DFT results

Task: estimate the r2SCAN result for orthorhombic lanthanum nickel silicide (La3Ni2Si7) [Cmmm, No. 65].
Answer: electron occupation of the 5d subshell per lanthanum atom 2.5, centre of gravity of the occupied La 5d states with respect to the Fermi energy -3.09 eV, electron occupation of the 4f subshell per lanthanum atom 0.2, centre of gravity of the occupied La 4f states with respect to the Fermi energy -1.84 eV, electron occupation of the 3d subshell per nickel atom 8.8 and centre of gravity of the occupied Ni 3d states with respect to the Fermi energy -2.64 eV

Q: What does r2SCAN give for rhombohedral calcium nickel copper silicide (CaNiCuSi) [R3m, No. 160]?
A: The electron occupation of the 3d subshell per nickel atom is 9.0, the centre of gravity of the occupied Ni 3d states with respect to the Fermi energy is -2.00 eV, the electron occupation of the 3d subshell per copper atom is 9.7, the centre of gravity of the occupied Cu 3d states with respect to the Fermi energy is -3.64 eV, the electron occupation of the 3p subshell per silicon atom is 3.7 and the centre of gravity of the occupied Si 3p states with respect to the Fermi energy is -3.43 eV.

Task: estimate the r2SCAN result for trigonal BiAlSbO6 [P-31c, No. 163].
Answer: electron occupation of the 6s subshell per bismuth atom 1.5, centre of gravity of the occupied Bi 6s states with respect to the Fermi energy -8.83 eV, electron occupation of the 6p subshell per bismuth atom 1.2, centre of gravity of the occupied Bi 6p states with respect to the Fermi energy -4.76 eV, electron occupation of the 3p subshell per aluminum atom 0.6 and centre of gravity of the occupied Al 3p states with respect to the Fermi energy -4.39 eV

Task: estimate the r2SCAN result for orthorhombic Sc7As2Te2 [Imm2, No. 44].
Answer: electron occupation of the 5s subshell per tellurium atom 1.7, centre of gravity of the occupied Te 5s states with respect to the Fermi energy -12.76 eV, electron occupation of the 5p subshell per tellurium atom 4.6 and centre of gravity of the occupied Te 5p states with respect to the Fermi energy -4.49 eV

Task: estimate the r2SCAN result for alpha-AgF2.
Answer: electron occupation of the 4d subshell per silver atom 9.3, occupied Ag 4d band center relative to the valence band maximum -2.57 eV, electron occupation of the 2p subshell per fluorine atom 5.6 and occupied F 2p band center relative to the valence band maximum -3.56 eV

Q: What does r²SCAN+U+rVV10 give for cubic Cs2MnGeCl6 [Fm-3m, No. 225]?
A: The electron occupation of the 5p subshell per cesium atom is 6.0, the occupied Cs 5p band center relative to the valence band maximum is -7.17 eV, the electron occupation of the 3d subshell per manganese atom is 5.2, the occupied Mn 3d band center relative to the valence band maximum is -3.41 eV, the electron occupation of the 4s subshell per germanium atom is 1.9 and the occupied Ge 4s band center relative to the valence band maximum is -6.00 eV.

Q: What does r2SCAN give for orthorhombic sodium strontium magnesium fluoride (NaSrMg2F7) [Imma, No. 74]?
A: The electron occupation of the 2p subshell per fluorine atom is 5.8 and the occupied F 2p band center relative to the valence band maximum is -1.42 eV.

Q: What does r²SCAN+rVV10 give for orthorhombic Ti2PS10 [P2_12_12, No. 18]?
A: The electron occupation of the 3d subshell per titanium atom is 2.7, the occupied Ti 3d band center relative to the valence band maximum is -2.35 eV, the electron occupation of the 3p subshell per phosphorus atom is 2.8, the electron occupation of the 3p subshell per sulfur atom is 4.3 and the occupied S 3p band center relative to the valence band maximum is -3.09 eV.

Q: What does r²SCAN+rVV10 give for monoclinic C9H5Cl2NO [P2/c, No. 13]?
A: The electron occupation of the 2p subshell per carbon atom is 2.6, the occupied C 2p band center relative to the valence band maximum is -5.53 eV, the electron occupation of the 1s subshell per hydrogen atom is 0.6, the occupied H 1s band center relative to the valence band maximum is -6.59 eV, the electron occupation of the 2p subshell per oxygen atom is 4.6 and the occupied O 2p band center relative to the valence band maximum is -5.16 eV.

Q: What does r2SCAN give for Mg5In5Ga2 [C2/m]?
A: The electron occupation of the 4p subshell per gallium atom is 2.3 and the centre of gravity of the occupied Ga 4p states with respect to the Fermi energy is -3.33 eV.

Task: estimate the r²SCAN+rVV10 result for tetragonal Ba-Rh-Ag-Bi compound Ba2Rh3AgBi4 [P-4m2, No. 115].
Answer: electron occupation of the 6s subshell per bismuth atom 1.8, centre of gravity of the occupied Bi 6s states with respect to the Fermi energy -11.16 eV, electron occupation of the 6p subshell per bismuth atom 3.6 and centre of gravity of the occupied Bi 6p states with respect to the Fermi energy -2.97 eV

Q: What does r2SCAN give for Zr2GaAl3 [R-3m]?
A: The electron occupation of the 4d subshell per zirconium atom is 3.2, the centre of gravity of the occupied Zr 4d states with respect to the Fermi energy is -1.79 eV, the electron occupation of the 4s subshell per gallium atom is 1.0, the centre of gravity of the occupied Ga 4s states with respect to the Fermi energy is -7.42 eV, the electron occupation of the 4p subshell per gallium atom is 2.4 and the centre of gravity of the occupied Ga 4p states with respect to the Fermi energy is -3.87 eV.

Task: estimate the r²SCAN+rVV10 result for orthorhombic C10H4F2O2S [Pnma, No. 62].
Answer: electron occupation of the 3p subshell per sulfur atom 3.6, occupied S 3p band center relative to the valence band maximum -3.72 eV, electron occupation of the 2p subshell per fluorine atom 5.2 and occupied F 2p band center relative to the valence band maximum -6.60 eV

Q: What does r²SCAN+rVV10 give for triclinic C14H9Fe2O7PS2 [P-1, No. 2]?
A: The electron occupation of the 3p subshell per phosphorus atom is 1.8, the occupied P 3p band center relative to the valence band maximum is -5.23 eV, the electron occupation of the 2p subshell per oxygen atom is 4.5, the occupied O 2p band center relative to the valence band maximum is -5.45 eV, the electron occupation of the 3p subshell per sulfur atom is 4.2 and the occupied S 3p band center relative to the valence band maximum is -2.64 eV.

Task: estimate the r2SCAN result for tetragonal strontium palladium silver germanide (Sr2Pd4AgGe3) [P-4m2, No. 115].
Answer: electron occupation of the 4p subshell per germanium atom 3.1 and centre of gravity of the occupied Ge 4p states with respect to the Fermi energy -2.98 eV

Q: What does r2SCAN give for YRhIr2B [P4/mmm]?
A: The electron occupation of the 4d subshell per yttrium atom is 2.0, the centre of gravity of the occupied Y 4d states with respect to the Fermi energy is -3.07 eV, the electron occupation of the 4d subshell per rhodium atom is 8.3, the centre of gravity of the occupied Rh 4d states with respect to the Fermi energy is -2.80 eV, the electron occupation of the 5d subshell per iridium atom is 7.9 and the centre of gravity of the occupied Ir 5d states with respect to the Fermi energy is -3.05 eV.